| Compound | Space group | Theory | Result |
|---|---|---|---|
| Ga2Al2SbAs3 | Fmm2 | r2SCAN+rVV10 | cell volume (32 atoms) 770.2 Å³ |
| SrCdAs2O7 | P-1 | MACE-MPA-0 (machine-learned potential) | unit cell volume 318.8 Å³; number of atoms in the cell 22; volume per atom 14.49 Å³ |